First-principles data

With r2SCAN+rVV10, we obtain for Tl<sub>2</sub>DyInI<sub>6</sub> in R3 a mean Bader basin volume (Tl) of 35.0 Å³, a mean Bader basin volume (Dy) of 17.3 Å³, a mean Bader basin volume (In) of 31.4 Å³ and a mean Bader basin volume (I) of 52.1 Å³.